First-principles data

SrIn5 [Cmmm] by r²SCAN => volume of the conventional unit cell 331.9 Å³, number of formula units Z 2
ordered TaGe0.5Sn0.5 [P3m1] by rVV10 => volume of the conventional unit cell 94.12 Å³, number of atoms in the cell 4
A15 Ti3Hg [Pm-3n] by r²SCAN => unit-cell volume (Z = 2) 138.7 Å³
ZnTa2O6 [P42/mnm] by r²SCAN => unit cell volume (Z = 2) 206.5 Å³
RaAuOF [P4/nmm] by GGA-PBEsol => cell volume 142.3 Å³, number of atoms in the cell 8
BaAgIBr2 [C2/m] by PET-OMat-S (machine-learned potential) => unit-cell volume (Z = 4) 759.5 Å³
Ta6Ni16Ge7C [Fm-3m] by r²SCAN => unit-cell volume 1457 Å³, number of atoms in the cell 120
La2Ni2Te5 [C2] by r²SCAN+rVV10 => volume of the conventional unit cell (Z = 4) 994.7 Å³
K2SnGeTe4 [Fmm2] by HSE => volume of the unit cell 1393 Å³, number of formula units Z 4
Ga3NAs2 [I-4m2] by CHGNet 0.3.0 (machine-learned potential) => unit cell volume 231.3 Å³, number of formula units Z 2
BaCaLi2P2 [P-3m1] by r²SCAN => cell volume 132.5 Å³, number of formula units Z 1
orthorhombic perovskite calcium zirconium oxide by PBE0 => unit cell volume (Z = 4) 256.8 Å³
AuInAs2 [C2/m] by r²SCAN => unit cell volume (8 atoms) 178.9 Å³
NbPd3Te3 [P21/m] by r²SCAN+rVV10 => cell volume 302.4 Å³, number of formula units Z 2, volume per atom 21.60 Å³
Si2CGe [P-6m2] by LDA => unit cell volume 72.82 Å³, number of formula units Z 1
hexagonal germanium oxide by rigid-ion Morse (force field) => unit cell volume 149.6 Å³, number of atoms in the cell 9
Sr7Ni2O12 [R32] by r²SCAN+U => unit-cell volume (hexagonal axes) 907.8 Å³, number of formula units Z 3
rocksalt tin(II) sulfide [Fm-3m] by SevenNet-l3i5 (machine-learned potential) => unit cell volume 199.7 Å³, number of formula units Z 4, volume per atom 24.96 Å³
ZrGa2Ge [Amm2] by r²SCAN => cell volume V 567.4 Å³, number of formula units Z 8, volume per atom 17.73 Å³
cubic barium titanium oxide [Pm-3m] by PW91 => conventional cell volume 65.11 Å³, number of atoms in the cell 5, volume per atom 13.02 Å³
C5H9N2O8Y [C2221] by r²SCAN+rVV10 => unit-cell volume (100 atoms) 1021 Å³
V5Pd [P4/mmm] by r²SCAN => unit cell volume 81.32 Å³, number of formula units Z 1
CdSn2Se3 [P-3m1] by MACE-MPA-0 (machine-learned potential) => conventional cell volume (6 atoms) 158.2 Å³
tetragonal lanthanum oxide fluoride [P4/nmm] by r²SCAN => cell volume V 96.84 Å³, number of formula units Z 2, volume per atom 16.14 Å³